DFT results

Formula, Symmetry, Method, Result
Ir2CdGa, Fm-3m, DFT-PBEsol, cell volume V 238.9 Å³; number of atoms in the cell 16
Ca2MgTeS2, Immm, r2SCAN+D3(BJ), cell volume V (12 atoms) 283.8 Å³
Zn3Mg3S5Se, P1, DFT-r2SCAN, cell volume V (Z = 1) 259.0 Å³
Ni2HfSi3, I4/mmm, DFT-r2SCAN, cell volume V 330.0 Å³; number of formula units Z 4
Sc2SiTe, R-3m, DFT-r2SCAN, "cell volume V (hexagonal axes, 12 atoms) 277.9 Å³"
Ta6HfRu, I4/mmm, DFT-r2SCAN, cell volume V (16 atoms) 283.1 Å³; volume per atom 17.70 Å³
rhodium monotelluride, F-43m, DFT-r2SCAN, cell volume V 201.3 Å³; number of formula units Z 4; volume per atom 25.16 Å³
GaNi2Mg, P63/mmc, PET-OMat-S (machine-learned potential), cell volume V (8 atoms) 113.3 Å³; volume per atom 14.16 Å³
In2Ti2N, P-3m1, DFT-r2SCAN, cell volume V (Z = 1) 81.00 Å³
Al4Fe5Gd, Pmmm, DFT-r2SCAN, cell volume V (10 atoms) 144.5 Å³
Cd4S2SeTe, R3m, DFT-PBEsol, "cell volume V (hexagonal axes, 24 atoms) 668.2 Å³"
PdIrSc2, Cmmm, PET-OMat-S (machine-learned potential), cell volume V (Z = 2) 140.3 Å³
Zn4SSeTe2, P3m1, DFT-PBEsol, cell volume V (8 atoms) 193.9 Å³
Cu3Au-type Zn3Ti, -, DFT-r2SCAN, cell volume V (4 atoms) 58.55 Å³; volume per atom 14.64 Å³
Sc4AlInN6, Pm, DFT-PBEsol, cell volume V 131.4 Å³; number of formula units Z 1; volume per atom 10.95 Å³
Nb2Hf, P-6m2, DFT-PBEsol, cell volume V (3 atoms) 56.54 Å³